r2SCAN meta-GGA run on Nb5Au2 [I4/mmm] (remark: metallic, and in good metals electrons carry most of the heat) finished: bulk-to-shear modulus ratio = 5.14, P-wave velocity VP = 4.48 km/s, vt = 1.76 km/s, mean acoustic wave velocity = 2.00 km/s, Debye temp. = 227 K, minimal lattice thermal conductivity (k_min) = 0.65 W/mK
r2SCAN meta-GGA run on fluoro-tremolite Ca2Mg5Si8O22F2 finished: bulk-to-shear modulus ratio = 1.45, P-wave velocity VP = 7.48 km/s, vt = 4.48 km/s, mean acoustic wave velocity = 4.96 km/s, Debye temp. = 653 K, minimal lattice thermal conductivity (k_min) = 1.8 W/mK